At the r2SCAN level, SrLuIO6 (P-31c) shows a unit-cell volume of 271.1 Å³, a number of atoms in the cell of 18 and a volume per atom of 15.06 Å³.

According to PBEsol, CaTiBr6 (R-3) has a unit-cell volume (hexagonal axes, Z = 3) of 691.6 Å³.

According to rVV10, cubic Xe (Fm3̄m, No. 225) has a unit-cell volume (4 atoms) of 216.5 Å³.

According to HSE06, Ir3Co2 (I4/mmm) (remark: doubtful) has a unit-cell volume (Z = 2) of 135.7 Å³.

According to LDA, rhombohedral PbHgZn₃S₅ (R3m, No. 160) has a unit-cell volume (hexagonal axes) of 676.7 Å³ and a number of formula units Z of 3.

At the r2SCAN+rVV10 level, monoclinic Cu₄Sc₃Te₆ (C2/m, No. 12) shows a unit-cell volume (Z = 2) of 613.1 Å³.

According to r2SCAN, hexagonal RbMgF₃ (P6₃/mmc, No. 194) has a unit-cell volume of 158.7 Å³ and a number of formula units Z of 2.

According to PBEsol, tetragonal Pt₂AlCu₉ (P4/mmm, No. 123) has a unit-cell volume (Z = 1) of 147.4 Å³.

At the r2SCAN level, cubic Ta₃Ir (Pm3̄n, No. 223) shows a unit-cell volume of 136.3 Å³ and a number of atoms in the cell of 8.

At the r2SCAN level, NbRu2Li (Fm-3m) shows a unit-cell volume of 225.2 Å³, a number of atoms in the cell of 16 and a volume per atom of 14.08 Å³.

At the PBEsol level, orthorhombic ordered Si₀.₅Ge₀.₅ (Pmma, No. 51) shows a unit-cell volume (4 atoms) of 85.79 Å³.

According to LDA, CoGe2 (Fm-3m) has a unit-cell volume of 169.4 Å³, a number of formula units Z of 4 and a volume per atom of 14.12 Å³.